Simulation summary

r²SCAN + SOC gives Cs2P2Se6 (space group Immm) a r2SCAN gap with SOC of 1.21 eV.
r²SCAN with HSE06 band edges gives Te vacancy in Ba2CaTeO6 (space group Fm-3m) (remark: further charges may be stable) a ZPL (e⁻ capture at q = -1) of 2.74 eV, a relaxation energy for electron capture in charge state -1 of 0.93 eV, a mean energy of the phonons coupled to electron capture by a center of charge -1 of 42 meV, a S (Huang–Rhys, lower bound) for e⁻ capture at q = -1 of 22.4, a classical electron capture barrier for charge state -1 of 0.88 eV and a luminescence peak if a centre of charge -1 captures an electron radiatively of 1.81 eV.
r2SCAN meta-GGA gives Ga3Al4P3As4 (space group R3m) a lowest ω_opt(Γ) (< 0 if imaginary) of 43.13 cm-1, a κl,avg (300 K) of 34.49 W/mK, a 300 K lattice thermal conductivity (LTC) transverse to the c axis of 40.77 W/mK, a phonon thermal conductivity along the c-axis at 300 K of 21.93 W/mK and an orientation-averaged phonon thermal conductivity at 300 K for isotopically pure material of 35.12 W/mK.
r²SCAN+DMFT at 600 K with a fixed double counting predicts that Mn3Fe8Si5 (space group Pm-3m) has a visible light transmittance of a 10 nm metal film (DMFT) of 16 %, a band gap in the paramagnetic state (DMFT optics) of 0.0 eV, a DMFT optical spectral weight below 0.5 eV relative to band theory of 42 %, a DMFT absorption coefficient at 5000 nm of 15.2 per μm, a DMFT-calculated reflectivity R at λ = 5000 nm of 72 % and a DMFT solar absorptance of a flat surface of 42.3 %.
r²SCAN+rVV10 with HSE06 band edges gives a face-centered cubic Pt(110) contact to hexagonal CaP(10-10) (remark: this method failed a lab check: a barrier's change between two metals on one substrate) a Schottky barrier height for electrons of 0.606 eV and a Schottky barrier height for holes of 0.421 eV.
r2SCAN meta-GGA gives Y2MgPt2 (space group P4/mbm) a formation energy of -1.11 eV/atom.
r2SCAN meta-GGA gives CrAlSi (space group I4mm) a modulus of rigidity of 86 GPa and a Young's modulus E of 218 GPa.
r2SCAN meta-GGA gives Te_Ge or Te_Si at the interface between Si and the Si0.75Ge0.25(001) substrate (1.66×10¹⁴/cm²) (remark: the alloy is an ordered stand-in) a dopant energy on the Si sublattice deep inside Si0.75Ge0.25, relative to the primary interface site of 0.08 eV, a dopant energy on the Ge sublattice deep inside Si0.75Ge0.25, relative to the primary interface site of 0.17 eV, an E(Si site, 6th atomic layer of Si0.75Ge0.25) − E(main interface site) of 0.05 eV, an energy on the Si site in the third Si0.75Ge0.25 atomic layer relative to the main interface site of 0.04 eV, a substitutional impurity energy on the germanium site in the second atomic plane of Si0.75Ge0.25, referenced to the principal interface site of 0.02 eV and a substitutional impurity energy on the silicon site in the second atomic plane of Si0.75Ge0.25, referenced to the principal interface site of 0.01 eV.